{"compound": "Nb2Zn2Se5", "space_group": "P1, triclinic", "method": "r2SCAN+rVV10", "unit cell volume (45 atoms) [Å³]": 968.9, "volume per atom [Å³]": 21.53}
{"compound": "Nb5Mo3", "space_group": "P4/mmm", "method": "optB86b-vdW", "unit cell volume (Z = 1) [Å³]": 135.8}
{"compound": "MoTiP4", "space_group": "Cm, monoclinic", "method": "r2SCAN", "unit cell volume [Å³]": 180.2, "number of formula units Z": 2, "volume per atom [Å³]": 15.02}
{"compound": "AuYGe", "space_group": "P63mc, hexagonal", "method": "PBEsol", "unit cell volume [Å³]": 121.7, "number of atoms in the cell": 6}